Computed values

Compound & Symmetry & System & Functional & Remark & Result & observed \\
\hline
Y11Rh4In9 & Cmmm & - & r2SCAN meta-GGA & - & density 6.90 g/cm³; energy above competing phases -8 meV/atom; cohesive energy 4.48 eV/atom; states at Fermi level 0.50 per eV per atom & - \\
HgAg2SiTeSe3 & Cm & - & r2SCAN+rVV10 & - & density 6.36 g/cm³; energy above competing phases 51 meV/atom; cohesive energy 3.05 eV/atom & - \\
Al2NiGeO6 & R3 & - & r2SCAN+U & - & density 5.19 g/cm³; energy above competing phases 42 meV/atom & - \\
PtCr6 & C2/m & - & r2SCAN meta-GGA & - & density 8.93 g/cm³; energy above competing phases 42 meV/atom; cohesive energy 3.89 eV/atom; states at Fermi level 0.29 per eV per atom & - \\
indium monoxide & I4/mmm & - & r2SCAN meta-GGA & - & density 5.97 g/cm³; energy above competing phases -5 meV/atom; cohesive energy 4.17 eV/atom & - \\
non-crystalline Co55Fe25B10Ti10 & - & - & r2SCAN meta-GGA & a learned potential made the glass & density 7.79 g/cm³ & - \\
glassy SiO2-MgO (molar ratio 51:49) & - & - & r2SCAN+rVV10 & a learned potential made the glass & density 2.77 g/cm³ & - \\
ordered MgSe0.75S0.25 & P-43m & - & r2SCAN+rVV10 & - & density 3.03 g/cm³; energy above competing phases 37 meV/atom; cohesive energy 3.80 eV/atom & - \\
Mn5GeB2 & I4/mcm & - & r2SCAN meta-GGA & - & density 7.15 g/cm³; energy above competing phases 53 meV/atom; cohesive energy 4.31 eV/atom; states at Fermi level 0.57 per eV per atom & - \\
amorphous Ti56Zr32Al12 & - & - & r2SCAN meta-GGA & a learned potential made the glass & density 5.164 g/cm³; mean coordination 12.2; mean bond length 2.991 Å; formation energy 0.00714 eV/atom & - \\
Sn8HgIr9Sb2 & P-3m1 & - & r2SCAN meta-GGA & - & density 12.79 g/cm³; energy above competing phases 80 meV/atom; cohesive energy 4.97 eV/atom; states at Fermi level 0.47 per eV per atom & - \\
Hf4CaO9 & P-1 & - & r2SCAN meta-GGA & - & density 9.00 g/cm³; energy above competing phases 8 meV/atom; cohesive energy 7.56 eV/atom & - \\
perovskite dysprosium orthoferrite & - & - & r2SCAN+U & - & density 7.87 g/cm³; energy above competing phases -18 meV/atom & density = 7.84 g/cm³ (orthorhombic perovskite) \\
non-crystalline Fe64B19Al17 & - & - & r2SCAN meta-GGA & a learned potential made the glass & density 6.40 g/cm³ & - \\
NbHfB2 & Amm2 & - & r2SCAN meta-GGA & - & density 10.03 g/cm³; energy above competing phases 8 meV/atom; cohesive energy 7.12 eV/atom; states at Fermi level 0.33 per eV per atom & - \\
Th4La2O11 & Cm & - & r2SCAN meta-GGA & - & density 8.44 g/cm³; energy above competing phases 27 meV/atom; cohesive energy 7.71 eV/atom & - \\
cubic barium disilicide & - & (001)-plane biaxial strain: +0.75% & r2SCAN meta-GGA & - & density 4.168 g/cm³; mean distance to the nearest neighbour 2.765 Å; shortest distance from Si to its first shell of neighbours 2.455 Å; longest distance from Si to its first shell of neighbours 2.462 Å; strain normal to the (001) plane -0.597 % & unstrained BaSi2 (orthorhombic BaSi2 type, Pnma): density = 3.68 g/cm³ \\
Pt2Te3 & R-3m & - & r2SCAN+rVV10 & - & density 10.70 g/cm³; energy above competing phases -2 meV/atom; cohesive energy 4.37 eV/atom; states at Fermi level 0.26 per eV per atom & - \\
CuYO3 & Pnma & - & r2SCAN+U+rVV10 & - & density 5.96 g/cm³; energy above competing phases 61 meV/atom & - \\
Zn6AgCa2 & Fm-3m & - & r2SCAN meta-GGA & elastically unstable & density 5.47 g/cm³ & - \\
HfSi2N4 & Cc & - & r2SCAN meta-GGA & - & density 5.63 g/cm³; energy above competing phases 121 meV/atom; cohesive energy 6.34 eV/atom & - \\
GaSr2Ba & P4/mmm & - & DFT (PBEsol) & - & density 3.907 g/cm³; mean distance to the nearest neighbour 3.475 Å; lattice constant a 3.927 Å; lattice constant c 10.53 Å; mean distance from the Ga site to its 8 nearest neighbours 3.324 Å & - \\
AlN2O6F & Cmcm & - & r2SCAN+rVV10 & - & density 2.52 g/cm³; energy above competing phases -6 meV/atom; cohesive energy 4.37 eV/atom & - \\
Fe2La3Si7 & Cmmm & - & r2SCAN meta-GGA & - & density 5.30 g/cm³ & - \\
Co2BC3 & Fmmm & - & DFT (PBEsol) & - & density 5.984 g/cm³; mean distance to the nearest neighbour 1.681 Å; lattice constant a 5.216 Å; lattice constant b 7.768 Å; lattice constant c 9.025 Å; mean distance from the Co site to its 4 nearest neighbours 2.083 Å & - \\
As4SO7 & P-1 & - & r2SCAN+D3(BJ) & - & density 3.760 g/cm³; mean distance to the nearest neighbour 1.755 Å; lattice constant a 6.820 Å; lattice constant b 7.285 Å; lattice constant c 8.309 Å; mean distance from the S site to its first shell of neighbours 2.018 Å & - \\
SnCuCaS2 & P2_1/m & - & r2SCAN meta-GGA & - & density 4.49 g/cm³; energy above competing phases 80 meV/atom; cohesive energy 4.13 eV/atom; states at Fermi level 0.09 per eV per atom & - \\
non-crystalline Ti58Co31Ta11 & - & - & r2SCAN meta-GGA & a learned potential made the glass & density 7.344 g/cm³; mean coordination 12.523; mean bond length 2.779 Å; formation energy -0.067 eV/atom & - \\
amorphous Ti51Te49 oxide & - & - & r2SCAN+rVV10 & a learned potential made the glass & density 4.78 g/cm³ & - \\
PbSnSr2O6 & Cm & - & HSE06 hybrid DFT & - & density 6.369 g/cm³; mean distance to the nearest neighbour 2.133 Å; lattice constant a 11.89 Å; lattice constant b 3.917 Å; lattice constant c 6.713 Å; β of the conventional cell 95.09 ° & - \\
Ca2AlGeO6 & P21/c & - & r2SCAN+rVV10 & - & density 4.46 g/cm³; cohesive energy 5.68 eV/atom; states at Fermi level 0.361 per eV per atom & - \\
Zn2EuSi2 & I4/mmm & - & r2SCAN meta-GGA & - & density 6.19 g/cm³ & - \\